DFT (r2SCAN) predicts that tetragonal RhFe<sub>6</sub>Si (space group #123) has an absorption of a small sphere in water (400 to 700 nm) of 15 μm²/μm³ and an absorption of a small sphere in water (700 to 1350 nm) of 4.2 μm²/μm³.

DFT (r2SCAN) predicts that triclinic C<sub>14</sub>H<sub>14</sub>MnN<sub>10</sub> (space group #2) has a mean spins with what they induce (Mn) of 4.95 μB.

DFT (r2SCAN) gives the 155Gd nuclear gamma resonance (NGR) spectrum of double perovskite RuGdBa<sub>2</sub>O<sub>6</sub> an isomer shift against a source in SmPd3 (Gd) of 0.46 mm/s, a quadrupole coupling (Gd) of -0.08 mm/s, a field gradient Vzz (Gd) of -0.187 ×10²¹ V/m² and a field gradient's asymmetry (Gd) of 0.00.

r2SCAN+U gives double perovskite WNiCa<sub>2</sub>O<sub>6</sub> an electrons per atom (filled shells, Ni 3d) of 8.2, a band centre from the valence band top (filled shells, Ni 3d) of -2.40 eV, an electrons per atom (filled shells, W 5d) of 3.0, a band centre from the valence band top (filled shells, W 5d) of -4.44 eV, an electrons per atom (filled shells, O 2p) of 5.1 and a band centre from the valence band top (filled shells, O 2p) of -2.46 eV.

DFT (r2SCAN) predicts that monoclinic BiLaS<sub>3</sub> (space group #14) has a volume of 27.6 Å³ per atom.

DFT (r2SCAN) gives orthorhombic GaIr<sub>3</sub>La<sub>3</sub> (space group #63) a shear modulus of 18.4 GPa, a Young's modulus of 52.0 GPa, a Poisson ratio of 0.42, a density of 11 g/cm³, a hydrostatic bulk modulus of 102 GPa and a universal anisotropy index of 0.90.

DFT (r2SCAN) gives Li4Ca3Mn2N6 (space group C2/m) a field gradient Vzz (Li) of 0.163 ×10²¹ V/m², a field gradient's asymmetry (Li) of 0.81, a quadrupole coupling size (Li) of 0.158 MHz, a highest NQR line (Li) of 0.087 MHz, a field gradient Vzz (Mn) of 5.81 ×10²¹ V/m² and a field gradient's asymmetry (Mn) of 0.59.

DFT (r2SCAN) predicts that orthorhombic SnZnAsP (space group #24) has an energy above hull of 5 meV/atom, a cohesive energy of 3.01 eV/atom, a density of 5.04 g/cm³ and a formation energy with spin-orbit coupling of -0.261 eV/atom.

r2SCAN+rVV10 gives the Ag₂BaSnSe₄(010)/Ba₂NF(01-12) interface, lattice match 2 a work of separation of 0.570 J/m², a shortest distance across of 3.28 Å and an interface dipole of 2.73 eV.

r2SCAN+U and HSE06 predicts that monoclinic V<sub>4</sub>Sr<sub>4</sub>O<sub>11</sub> (space group #6) has an elastic constant (C46) of 20.8 GPa.

EAM (force field) predicts that a (100) slab of tetragonal Cu<sub>5</sub>Ni<sub>2</sub>Pt (space group #139) (d<sub>slab</sub> = 7.2 Å) has a surface energy of 1.88 J/m².

r2SCAN+U gives triclinic SrMgCrP<sub>2</sub>O<sub>8</sub> (space group #2) a net magnetic moment of 0.00 μB per atom.

DFT (r2SCAN) predicts that a (10-10) slab of trigonal Ag<sub>2</sub>CuPt<sub>3</sub> (space group #164) (terminated by PtAg over PtCu) has a work function of 4.88 eV.

PET-OMAD-S (machine-learned potential) gives monoclinic Zn<sub>4</sub>Ag<sub>2</sub>Au<sub>4</sub>SrBa (space group #12) (external pressure of 6 GPa) a lowest optical phonon at the zone centre (negative if imaginary) of 35.91 cm⁻¹.

DFT (r2SCAN) gives orthorhombic Al<sub>4</sub>Au<sub>2</sub>La (space group #62) a states at the Fermi level of 0.24 per eV per atom.

EV93 predicts that a (101) slab of tetragonal Zn<sub>5</sub>La<sub>4</sub>Ca (space group #123) (d<sub>slab</sub> = 10.8 Å) has a theoretical band gap of 0.00 eV.